crystal  space group  functional  result  experiment
HfTi4Sn  P6/mmm  r²SCAN  Néel point 432 K; magnetic ordering temperature in the mean-field approximation 550 K; paramagnetic Curie–Weiss temperature -395 K; spin wave (SW) bandwidth W_SW 424 meV; maximum magnon velocity v_max 90 km s⁻¹  -
FeInVF6  C2  r2SCAN+U  Néel point 5.1 K; magnetic ordering temperature in the mean-field approximation 16 K; paramagnetic Curie–Weiss temperature 6.5 K; spin wave (SW) bandwidth W_SW 5.3 meV; maximum magnon velocity v_max 0.47 km s⁻¹  -
double perovskite Sr2NiTeO6  C2/m, monoclinic  r2SCAN+U  Néel point 23 K; magnetic ordering temperature in the mean-field approximation 45 K; paramagnetic Curie–Weiss temperature -103 K; spin wave (SW) bandwidth W_SW 20 meV; maximum magnon velocity v_max 12 km s⁻¹; slowest spin-wave velocity v_sw 3.0 km s⁻¹  Néel temperature 35 K (monoclinic double perovskite, powder); Sr2NiTeO6 (phase not stated): Curie-Weiss temperature -210 K (nanostructure, nanocrystalline sample, magnetic susceptibility)
CuMgPt2O6  Cmmm, orthorhombic  r2SCAN+U  Néel point 31 K; magnetic ordering temperature in the mean-field approximation 38 K; paramagnetic Curie–Weiss temperature 14 K; spin wave (SW) bandwidth W_SW 35 meV; maximum magnon velocity v_max 7.4 km s⁻¹; slowest spin-wave velocity v_sw 4.7 km s⁻¹  -
LiMn2P3O10  P2_1/m, monoclinic  r2SCAN+U  Néel point 12 K; magnetic ordering temperature in the mean-field approximation 24 K; paramagnetic Curie–Weiss temperature -19 K  -
La2MgMnSe5  Cmc2_1, orthorhombic  r²SCAN  Néel point 34 K; magnetic ordering temperature in the mean-field approximation 159 K; paramagnetic Curie–Weiss temperature -166 K; spin wave (SW) bandwidth W_SW 17 meV; maximum magnon velocity v_max 11 km s⁻¹  -
MnFeF4  P21/c  r2SCAN+U  Néel point 60 K; magnetic ordering temperature in the mean-field approximation 80 K; paramagnetic Curie–Weiss temperature -75 K; spin wave (SW) bandwidth W_SW 11 meV; maximum magnon velocity v_max 3.1 km s⁻¹; slowest spin-wave velocity v_sw 2.3 km s⁻¹  -
Ni2CoTeO6  R3  r2SCAN+U  Néel point 39 K; magnetic ordering temperature in the mean-field approximation 62 K; paramagnetic Curie–Weiss temperature -19 K; spin wave (SW) bandwidth W_SW 20 meV; maximum magnon velocity v_max 3.0 km s⁻¹; slowest spin-wave velocity v_sw 0.93 km s⁻¹  -